First-principles data

Pb3ZrTi2O9 (space group Pmm2), holes by HSE06 + spin-orbit coupling => Seebeck coefficient (1e+18 cm⁻³ doping, 900 K) 631 uV/K, Seebeck coefficient (1e+19 cm⁻³ doping, 900 K) 433 uV/K, Seebeck coefficient (1e+20 cm⁻³ doping, 900 K) 241 uV/K, Seebeck coefficient (1e+21 cm⁻³ doping, 900 K) 86 uV/K
chalcostibite CuSbS2 (space group Pnma), electrons by HSE06 + spin-orbit coupling => Seebeck coefficient (1e+18 cm⁻³ doping, 900 K) -744 uV/K, Seebeck coefficient (1e+19 cm⁻³ doping, 900 K) -546 uV/K, Seebeck coefficient (1e+20 cm⁻³ doping, 900 K) -348 uV/K, Seebeck coefficient (1e+21 cm⁻³ doping, 900 K) -156 uV/K
AgGaTeSe (space group Cc, no. 9), electron transport by HSE06 + spin-orbit coupling => Seebeck coefficient (1e+18 cm⁻³ doping, 900 K) -364 uV/K, Seebeck coefficient (1e+19 cm⁻³ doping, 900 K) -181 uV/K, Seebeck coefficient (1e+20 cm⁻³ doping, 900 K) -68 uV/K
zinc tungstate (space group P2/c, no. 13), electron transport by HSE06 + spin-orbit coupling => Seebeck coefficient (1e+18 cm⁻³ doping, 900 K) -710 uV/K, Seebeck coefficient (1e+19 cm⁻³ doping, 900 K) -512 uV/K, Seebeck coefficient (1e+20 cm⁻³ doping, 900 K) -317 uV/K, Seebeck coefficient (1e+21 cm⁻³ doping, 900 K) -144 uV/K